Calculated properties

Compound	Space group	Functional	Result
SnGe4Si	No. 156	PBEsol	unit cell volume 144.7 Å³; number of atoms in the cell 6; volume per atom 24.12 Å³
Zn2CdO3	No. 36	PBEsol	unit cell volume (Z = 4) 312.9 Å³
KLiCdTe2	No. 156	r2SCAN+rVV10	unit cell volume 156.8 Å³; number of formula units Z 1; volume per atom 31.36 Å³
NaSr2O6Cl	Fm-3m	MACE-MPA-0 (machine-learned potential)	unit cell volume 486.3 Å³; number of atoms in the cell 40
InGaPBi	No. 9	r2SCAN	unit cell volume 451.4 Å³; number of atoms in the cell 16; volume per atom 28.21 Å³
InAlGa2TeSe3	No. 8	PET-OMat-S+D3(BJ) (machine-learned potential)	unit cell volume 436.2 Å³; number of formula units Z 2
Ag2SnSeS2	No. 36	r2SCAN	unit cell volume 614.9 Å³; number of formula units Z 4
Ta2CS2	No. 156	r2SCAN+rVV10	unit cell volume (5 atoms) 79.15 Å³; volume per atom 15.83 Å³
Hf2ZrTiSi4	No. 6	PBEsol	unit cell volume 130.7 Å³; number of atoms in the cell 8
Hf3Al	No. 223	r2SCAN	unit cell volume (Z = 2) 163.8 Å³; volume per atom 20.48 Å³
Al2O3	No. 74	HSE06	unit cell volume 740.0 Å³; number of formula units Z 16
TiNbSi2As2	No. 99	HSEsol	unit cell volume (Z = 1) 92.12 Å³